Computed values

kesterite SnMgCu₂Se₄ was studied in r²SCAN, where its hole mass (in the ab plane) equals 0.92 m_e and its hole mass (along c) equals 0.90 m_e.

Fm-3m Ag(111) on Pmn21 Cu2HgSiSe4(010) was studied in r²SCAN+rVV10, where its shortest distance across equals 2.58 Å and its interface dipole equals 0.00371 eV.

Within r²SCAN, ScRu2B3 (Cmcm) is found to have a density of 7.35 g/cm³, an energy above competing phases of 13 meV/atom, a cohesive energy of 6.54 eV/atom and a states at Fermi level of 0.25 per eV per atom.

Within r²SCAN+rVV10, C₃H₁₀Cd₂N₂Se₂ (Cmc2₁, orthorhombic) is found to have an electron mass (along c) of 0.36 m_e, an electron mass (along b) of 0.39 m_e and an electron mass (along a) of 6.2 m_e.